r²SCAN+rVV10 run on CuS₂ (copper disulfide) in No. 5 finished: magnetic moment = 0.00 μB/formula unit
GGA-PBE run on FeBe in No. 194 finished: total magnetic moment = 1.6 μB/formula unit
LDA run on Mg₁₄AlBi in No. 187 finished: net magnetic moment = 0.00 μB per formula unit
r²SCAN+rVV10 run on YAl₃C₃ in No. 194 finished: magnetic moment per formula unit = 0.00 μB
HSE06 run on Cu₄Ga₄Si₇P₁₂S₄ in No. 81 finished: magnetic moment = 0.00 μB/formula unit
GGA-PBE run on Li2SrFe2 in P63/mmc (remark: another spin order may be lower) finished: total spin moment per formula unit = 4.81 μB
r²SCAN run on Cs₂Mg₂(SO₄)₃ in No. 198 finished: net magnetic moment = 0.00 μB/formula unit
r²SCAN run on LaTiAsH in P4/nmm finished: net moment per formula unit = 0.00 μB
r²SCAN+U run on FeV₂O₆ in No. 2 finished: net magnetic moment = 0.00 μB per formula unit
r²SCAN run on IrOsO₄ in No. 109 (remark: the magnetic order is undecided) finished: total spin moment per formula unit = 0.00 μB
GGA-PBEsol run on La₂CuN₃ in No. 71 finished: total magnetic moment per formula unit = 0.00 μB
HSEsol run on Sr3BiO3Br3 in Pmm2 finished: total magnetic moment = 0.00 μB/formula unit